Calculated properties

We ran r²SCAN on Mn3FeGe4 (#146) and found that its conventional cell volume (hexagonal axes) is 326.6 Å³, its number of atoms in the cell is 24 and its volume per atom is 13.61 Å³.
When Mg2STe (#160) is calculated with r²SCAN, the conventional cell volume (hexagonal axes) is 668.7 Å³, the number of formula units Z is 6 and the volume per atom is 27.86 Å³.
When Ca2Zr3N4 (#166) is calculated with r²SCAN, the conventional cell volume (hexagonal axes, Z = 3) is 400.4 Å³ and the volume per atom is 14.83 Å³.
When CsCl-type HgTe is calculated with r²SCAN, the conventional cell volume (Z = 1) is 54.54 Å³.
We ran PET-OMAD-S (machine-learned potential) on Ge4S7Se (#160) and found that its conventional cell volume (hexagonal axes) is 689.1 Å³, its number of formula units Z is 3 and its volume per atom is 19.14 Å³.
We ran optB86b-vdW on Te2Se (#5) and found that its conventional cell volume (6 atoms) is 180.3 Å³.
When Mg2AgPd3Zn2 (#69) is calculated with PBEsol, the conventional cell volume is 475.5 Å³ and the number of atoms in the cell is 32.
When V2AlC MAX phase (P63/mmc) is calculated with PBEsol, the conventional cell volume is 93.66 Å³, the number of atoms in the cell is 8 and the volume per atom is 11.71 Å³.